Computed values

| compound | space group | case | method | average sphere-integrated spin moment magnitude per Co atom [μB] | average sphere-integrated spin moment magnitude per Zr atom [μB] |
|---|---|---|---|---|---|
| CoGa0.233Zr0.767 | Pm-3m | random alloy | r2SCAN | 1.27 | 0.23 |